Task: estimate the r2SCAN with spin–orbit coupling result for holes in RbZn(HSeO3)2Cl (No. 13) (remark: The holes are so heavy that they may hop rather than move in bands, which the calculation assumes).
Answer: 900 K Seebeck coefficient when doped to 1e+18 carriers per cubic centimeter 826 μV K⁻¹, 900 K Seebeck coefficient when doped to 1e+19 carriers per cubic centimeter 628 μV K⁻¹, 900 K Seebeck coefficient when doped to 1e+20 carriers per cubic centimeter 429 μV K⁻¹ and 900 K Seebeck coefficient when doped to 1e+21 carriers per cubic centimeter 230 μV K⁻¹

Task: estimate the r2SCAN with spin–orbit coupling result for holes in Sr3Y(BO3)3 (R-3) (remark: The holes are so heavy that they may hop rather than move in bands, which the calculation assumes).
Answer: 900 K Seebeck coefficient when doped to 1e+18 carriers per cubic centimeter 842 μV K⁻¹, 900 K Seebeck coefficient when doped to 1e+19 carriers per cubic centimeter 644 μV K⁻¹, 900 K Seebeck coefficient when doped to 1e+20 carriers per cubic centimeter 445 μV K⁻¹ and 900 K Seebeck coefficient when doped to 1e+21 carriers per cubic centimeter 245 μV K⁻¹

Q: What does HSE06 with spin–orbit coupling give for holes in NaH (Fm-3m)?
A: The 900 K Seebeck coefficient when doped to 1e+18 carriers per cubic centimeter is 867 μV K⁻¹, the 900 K Seebeck coefficient when doped to 1e+19 carriers per cubic centimeter is 669 μV K⁻¹, the 900 K Seebeck coefficient when doped to 1e+20 carriers per cubic centimeter is 471 μV K⁻¹ and the 900 K Seebeck coefficient when doped to 1e+21 carriers per cubic centimeter is 274 μV K⁻¹.

Q: What does r2SCAN with spin–orbit coupling give for holes in RbSbO2 (No. 15)?
A: The 900 K Seebeck coefficient when doped to 1e+18 carriers per cubic centimeter is 809 μV K⁻¹, the 900 K Seebeck coefficient when doped to 1e+19 carriers per cubic centimeter is 610 μV K⁻¹, the 900 K Seebeck coefficient when doped to 1e+20 carriers per cubic centimeter is 412 μV K⁻¹ and the 900 K Seebeck coefficient when doped to 1e+21 carriers per cubic centimeter is 210 μV K⁻¹.

Task: estimate the HSE06 with spin–orbit coupling result for electrons in pyrite-type PdN2 (Pa-3).
Answer: 900 K Seebeck coefficient when doped to 1e+18 carriers per cubic centimeter 5 μV K⁻¹, 900 K Seebeck coefficient when doped to 1e+19 carriers per cubic centimeter -1 μV K⁻¹, 900 K Seebeck coefficient when doped to 1e+20 carriers per cubic centimeter -55 μV K⁻¹ and 900 K Seebeck coefficient when doped to 1e+21 carriers per cubic centimeter -110 μV K⁻¹

Q: What does r2SCAN with spin–orbit coupling give for holes in LaMgAuP2 (No. 156) (remark: The undoped crystal's own electrons and holes change the coefficient by 10 μV/K or more up to 10¹⁸ per cm³ at 600 K and up to 10¹⁹ at 900 K, and the second set's often at heavier doping and lower temperature too. Those values hang on the gap, and on giving electrons and holes the same relaxation time. r2SCAN usually makes a gap too narrow. HSE06 gives these bands a gap of 0.81 eV)?
A: The 900 K Seebeck coefficient when doped to 1e+18 carriers per cubic centimeter is 61 μV K⁻¹, the 900 K Seebeck coefficient when doped to 1e+19 carriers per cubic centimeter is 303 μV K⁻¹, the 900 K Seebeck coefficient when doped to 1e+20 carriers per cubic centimeter is 220 μV K⁻¹ and the 900 K Seebeck coefficient when doped to 1e+21 carriers per cubic centimeter is 81 μV K⁻¹.

Task: estimate the r2SCAN with spin–orbit coupling result for electrons in vacancy-ordered double perovskite cesium hexabromoplatinate.
Answer: 900 K Seebeck coefficient when doped to 1e+18 carriers per cubic centimeter -656 μV K⁻¹, 900 K Seebeck coefficient when doped to 1e+19 carriers per cubic centimeter -460 μV K⁻¹, 900 K Seebeck coefficient when doped to 1e+20 carriers per cubic centimeter -265 μV K⁻¹ and 900 K Seebeck coefficient when doped to 1e+21 carriers per cubic centimeter -91 μV K⁻¹

Task: estimate the r2SCAN with spin–orbit coupling result for holes in vacancy-ordered double perovskite rubidium hexabromopalladate (remark: The undoped crystal's own electrons and holes change the coefficient by 10 μV/K or more up to 10¹⁹ per cm³ at 600 K and up to 10²⁰ at 900 K, and the second set's often at heavier doping and lower temperature too. Those values, of which some even have their sign reversed, hang on the gap, and on giving electrons and holes the same relaxation time. r2SCAN usually makes a gap too narrow. HSE06 gives these bands a gap of 1.22 eV).
Answer: 900 K Seebeck coefficient when doped to 1e+18 carriers per cubic centimeter -168 μV K⁻¹, 900 K Seebeck coefficient when doped to 1e+19 carriers per cubic centimeter -30 μV K⁻¹, 900 K Seebeck coefficient when doped to 1e+20 carriers per cubic centimeter 345 μV K⁻¹ and 900 K Seebeck coefficient when doped to 1e+21 carriers per cubic centimeter 188 μV K⁻¹

Task: estimate the HSE06 with spin–orbit coupling result for electrons in Ba2AgSbO6 (No. 87).
Answer: 900 K Seebeck coefficient when doped to 1e+18 carriers per cubic centimeter -827 μV K⁻¹, 900 K Seebeck coefficient when doped to 1e+19 carriers per cubic centimeter -629 μV K⁻¹, 900 K Seebeck coefficient when doped to 1e+20 carriers per cubic centimeter -430 μV K⁻¹ and 900 K Seebeck coefficient when doped to 1e+21 carriers per cubic centimeter -231 μV K⁻¹

Q: What does r2SCAN with spin–orbit coupling give for holes in BaAl4Sb2O12 (I4/m)?
A: The 900 K Seebeck coefficient when doped to 1e+18 carriers per cubic centimeter is 722 μV K⁻¹, the 900 K Seebeck coefficient when doped to 1e+19 carriers per cubic centimeter is 524 μV K⁻¹, the 900 K Seebeck coefficient when doped to 1e+20 carriers per cubic centimeter is 326 μV K⁻¹ and the 900 K Seebeck coefficient when doped to 1e+21 carriers per cubic centimeter is 137 μV K⁻¹.

Q: What does HSE06 with spin–orbit coupling give for electrons in AgCuIn2Te4 (No. 82)?
A: The 900 K Seebeck coefficient when doped to 1e+18 carriers per cubic centimeter is -338 μV K⁻¹, the 900 K Seebeck coefficient when doped to 1e+19 carriers per cubic centimeter is -178 μV K⁻¹ and the 900 K Seebeck coefficient when doped to 1e+20 carriers per cubic centimeter is -115 μV K⁻¹.

Task: estimate the r2SCAN with spin–orbit coupling result for holes in PtCr2O8 (No. 12) (remark: The undoped crystal's own electrons and holes change the coefficient by 10 μV/K or more up to 10¹⁹ per cm³ at 900 K, and the second set's often at heavier doping and lower temperature too. Those values, of which some even have their sign reversed, hang on the gap, and on giving electrons and holes the same relaxation time. r2SCAN usually makes a gap too narrow. HSE06 gives these bands a gap of 2.12 eV).
Answer: 900 K Seebeck coefficient when doped to 1e+18 carriers per cubic centimeter -15 μV K⁻¹, 900 K Seebeck coefficient when doped to 1e+19 carriers per cubic centimeter 520 μV K⁻¹, 900 K Seebeck coefficient when doped to 1e+20 carriers per cubic centimeter 386 μV K⁻¹ and 900 K Seebeck coefficient when doped to 1e+21 carriers per cubic centimeter 186 μV K⁻¹

Q: What does r2SCAN with spin–orbit coupling give for holes in Ca3Sn2O7 (No. 63)?
A: The 900 K Seebeck coefficient when doped to 1e+18 carriers per cubic centimeter is 813 μV K⁻¹, the 900 K Seebeck coefficient when doped to 1e+19 carriers per cubic centimeter is 615 μV K⁻¹, the 900 K Seebeck coefficient when doped to 1e+20 carriers per cubic centimeter is 417 μV K⁻¹ and the 900 K Seebeck coefficient when doped to 1e+21 carriers per cubic centimeter is 227 μV K⁻¹.

Q: What does HSE06 with spin–orbit coupling give for electrons in Cs2RbBiF6 (Fm-3m) (remark: The electrons are so heavy that they may hop rather than move in bands, which the calculation assumes)?
A: The 900 K Seebeck coefficient when doped to 1e+18 carriers per cubic centimeter is -792 μV K⁻¹, the 900 K Seebeck coefficient when doped to 1e+19 carriers per cubic centimeter is -594 μV K⁻¹, the 900 K Seebeck coefficient when doped to 1e+20 carriers per cubic centimeter is -394 μV K⁻¹ and the 900 K Seebeck coefficient when doped to 1e+21 carriers per cubic centimeter is -186 μV K⁻¹.

Q: What does r2SCAN with spin–orbit coupling give for electrons in Ti2FePtSb2 (No. 122) (remark: The undoped crystal's own electrons and holes change the coefficient by 10 μV/K or more up to 10¹⁹ per cm³ at 900 K, and the second set's often at heavier doping and lower temperature too. Those values hang on the gap, and on giving electrons and holes the same relaxation time. HSE06 gives these bands a gap of 1.55 eV)?
A: The 900 K Seebeck coefficient when doped to 1e+18 carriers per cubic centimeter is -227 μV K⁻¹, the 900 K Seebeck coefficient when doped to 1e+19 carriers per cubic centimeter is -546 μV K⁻¹, the 900 K Seebeck coefficient when doped to 1e+20 carriers per cubic centimeter is -382 μV K⁻¹ and the 900 K Seebeck coefficient when doped to 1e+21 carriers per cubic centimeter is -206 μV K⁻¹.

Task: estimate the r2SCAN with spin–orbit coupling result for electrons in zinc hydrazinecarboxylate (ZnC2O4N4H6) (No. 7).
Answer: 900 K Seebeck coefficient when doped to 1e+18 carriers per cubic centimeter -738 μV K⁻¹, 900 K Seebeck coefficient when doped to 1e+19 carriers per cubic centimeter -539 μV K⁻¹, 900 K Seebeck coefficient when doped to 1e+20 carriers per cubic centimeter -342 μV K⁻¹ and 900 K Seebeck coefficient when doped to 1e+21 carriers per cubic centimeter -156 μV K⁻¹